Calculated properties

Q: What does r²SCAN+rVV10 give for Cu9S5 in R-3m?
A: The lowest principal plasma energy is 1.46 eV, the intermediate principal plasma energy normalized to the largest is 1, the planar-surface αs is 69 %, the light transmittance τv of a layer of thickness 10 nm under daylight illumination is 49 %, the plasmonic figure of merit −ε′/ε″ at 633 nm is 0.00 and the reflectance at 633 nm is 32 %.

Q: What does r2SCAN give for MgTi2O4 in R3m (wavelength: 633, thickness: 10)?
A: The lowest principal plasma energy is 0.19 eV, the intermediate principal plasma energy normalized to the largest is 1, the optical transmission window width above the lowest-energy plasmon is 2.99 eV, the reflectance at 633 nm is 25 %, the plasmonic figure of merit −ε′/ε″ at 633 nm is 0.83 and the lightness index L* is 46.

Q: What does r2SCAN give for TiOF in P4/mmm?
A: The lowest principal plasma energy is 1.45 eV, the intermediate principal plasma energy normalized to the largest is 1, the planar-surface αs is 31 %, the plasmonic figure of merit −ε′/ε″ at 555 nm is 1.97 and the reflectance at 555 nm is 48 %.

Task: estimate the r2SCAN result for La2NF in R-3m.
Answer: lowest principal plasma energy 2.63 eV, intermediate principal plasma energy normalized to the largest 1, planar-surface αs 38 %, light transmittance τv of a layer of thickness 10 nm under daylight illumination 68 %, plasmonic figure of merit −ε′/ε″ at 633 nm 1.36 and reflectance at 633 nm 68 %

Q: What does r2SCAN give for BaLaAg2O4 in P4/mmm?
A: The lowest principal plasma energy is 0.13 eV, the intermediate principal plasma energy normalized to the largest is 1, the planar-surface αs is 60 %, the light transmittance τv of a layer of thickness 10 nm under daylight illumination is 91 %, the plasmonic figure of merit −ε′/ε″ at 633 nm is 0.00 and the reflectance at 633 nm is 7 %.

Q: What does r2SCAN give for Sr4La5C18 in C2/m?
A: The lowest principal plasma energy is 2.87 eV, the intermediate principal plasma energy normalized to the largest is 0.91, the planar-surface αs is 46 %, the light transmittance τv of a layer of thickness 10 nm under daylight illumination is 94 %, the plasmonic figure of merit −ε′/ε″ at 633 nm is 1.83 and the reflectance at 633 nm is 44 %.

Task: estimate the r²SCAN+rVV10 result for K4Ba3Bi7O21 in P4/mmm.
Answer: lowest principal plasma energy 3.30 eV, intermediate principal plasma energy normalized to the largest 1, planar-surface αs 62 %, light transmittance τv of a layer of thickness 200 nm under daylight illumination 8 %, plasmonic figure of merit −ε′/ε″ at 555 nm 0.00 and reflectance at 555 nm 11 %

Q: What does r2SCAN give for Ca2Y2TeSe3 in R-3m?
A: The lowest principal plasma energy is 0.50 eV, the intermediate principal plasma energy normalized to the largest is 1, the planar-surface αs is 58 %, the light transmittance τv of a layer of thickness 10 nm under daylight illumination is 88 %, the plasmonic figure of merit −ε′/ε″ at 633 nm is 1.12 and the reflectance at 633 nm is 40 %.

Q: What does r2SCAN give for Ca5Bi2O5 in P4/mmm?
A: The lowest principal plasma energy is 0.08 eV, the intermediate principal plasma energy normalized to the largest is 1, the planar-surface αs is 31 %, the light transmittance τv of a layer of thickness 10 nm under daylight illumination is 72 %, the plasmonic figure of merit −ε′/ε″ at 633 nm is 0.17 and the reflectance at 633 nm is 72 %.

Task: estimate the r²SCAN+rVV10 result for InW2O6 in Fm-3m.
Answer: lowest principal plasma energy 4.92 eV, intermediate principal plasma energy normalized to the largest 1, planar-surface αs 46 %, light transmittance τv of a layer of thickness 10 nm under daylight illumination 77 %, plasmonic figure of merit −ε′/ε″ at 633 nm 0.42 and reflectance at 633 nm 44 %